When a sheet of HfPtSe8Sn2 [Cm, monoclinic] (layer count 1) is calculated with rVV10, the cleavage energy Ecl is 0.4 J/m2. When Ba4Fe3Se10 [P2_1/c, monoclinic] is calculated with r2SCAN+rVV10, the shear modulus G is 22.4 GPa, the Young's modulus of elasticity is 56.8 GPa, the Poisson's ratio is 0.27, the ρ_calc is 5.51 g/cm3, the incompressibility K is 40.8 GPa and the A^U is 0.77. We ran r²SCAN on IrPt2 [Cmcm, orthorhombic] and found that its shear modulus G is 111 GPa and its Young's modulus of elasticity is 297 GPa. When a TaN(10-11) [P-62m]/Na2PtO2(011) [Immm] Schottky contact is calculated with r2SCAN+rVV10 with HSE06 band edges (remark: this method failed a lab check: a barrier's change between two metals on one substrate), the Schottky barrier Φn is 0.926 eV and the Schottky barrier Φp is 2.26 eV. When N2Y [Fm-3m, cubic] is calculated with rMS-RPBEl, the volume per atom is 14 Å³/atom. We ran HSE on Ca2I2Te [P-3m1, trigonal] and found that its calculated band-gap energy is 3.3 eV. When CuNi4 [R-3m, rhombohedral] is calculated with GGA-PBEsol, the ρ_calc is 9.40 g/cm3, the energy above the convex hull of competing phases is 11 meV/atom and the DOS at the Fermi level is 1.50 per eV per atom. When Ba2SnO4(001) [I4/mmm] covered by Rh(100) [Fm-3m], lattice match 2 is calculated with r2SCAN+rVV10 (remark: this method failed a lab check: work of separation), the separation work is 1.11 J/m2. We ran HSE on Zr on Mo's site in 2H-MoS2 [P63/mmc] and found that its (0/-) acceptor level above the valence band is 0.26 eV, its (0/-) acceptor level below the conduction band is 1.20 eV, its (-/2-) double acceptor level above the valence band is 0.79 eV and its (-/2-) double acceptor level below the conduction band is 0.67 eV. We ran r²SCAN on Zr2Cr3Si [Cmcm] and found that its Vzz(Zr) is -2.75 ×10²¹ V/m², its Zr quadrupolar asymmetry parameter ηQ is 0.49, its absolute value of eQV_zz/h at the zirconium nucleus is 11.7 MHz, its highest NQR transition frequency for Zr is 3.36 MHz, its Vzz(Si) is 2.26 ×10²¹ V/m² and its Si quadrupolar asymmetry parameter ηQ is 0.74. When Cu2FeInS4 [I-42m] is calculated with r²SCAN, the volume per atom is 20 Å³/atom. We ran r²SCAN on CN2Zr3 [Immm, orthorhombic] and found that its absorption cross section per unit volume of a small sphere in water from 400 to 700 nm is 39 μm²/μm³ and its absorption cross section per unit volume of a small sphere in water from 700 to 1350 nm is 2.8 μm²/μm³.